Within r2SCAN, HfPd2Bi (P4/mmm) is found to have a V/N of 19.6 A^3/atom.

Within r2SCAN+rVV10, AuBa4Te3 (Pmmm) is found to have a V/N of 41.8 A^3/atom.

ScAuGa (P$\bar{6}$m2, hexagonal) was studied in PET-MAD-S 1.6 (machine-learned potential), where its V/N equals 18.6 A^3/atom.

Within r2SCAN, ThTc$_{2}$Si$_{2}$ (I4/mmm, tetragonal) is found to have a V/N of 17.8 A^3/atom.